With r2SCAN, we obtain for Zr3Sb in I-4, No. 82 a magnetic moment per formula unit of 0.00 μB.

With r2SCAN, we obtain for BaSn3 in P63/mmc, No. 194 a total spin moment of 0.00 μB per formula unit.

Calculations on Li2CuO2 in Immm with PBEsol (remark: other calculations of this phase find no net moment) yield a net moment m per formula unit of 0.98 Bohr magnetons.

With PBEsol, we obtain for Fe2CoPd in Amm2, No. 38 (remark: another spin order may be lower) a net magnetic moment of 7.65 μB/formula unit.

Calculations on anatase (TiO2) with r2SCAN yield a magnetic moment of 0.00 μB per formula unit.

Calculations on Zr3Co2Ir in Cmmm, No. 65 with r2SCAN yield a total spin moment of 2.76 μB/formula unit.

Calculations on Hf4Zn2O in C2/m, No. 12 with r2SCAN yield a total magnetic moment per formula unit of 0.00 μB.

With r2SCAN+rVV10, we obtain for RhAg2 in I4/mmm (remark: another spin order may be lower) a magnetic moment of 0.78 μB per formula unit.